First-principles data

| crystal | symmetry | theory | D_calc [g/cm³] | signed distance to the hull of all other phases (positive above) [meV atom⁻¹] | cohesive energy (E_coh) [eV/atom] | total density of states (TDOS) at E_F [per eV per atom] |
|---|---|---|---|---|---|---|
| LaScAg2 | Fm-3m | PBE | 6.76 | 62 | 3.57 | 0.91 |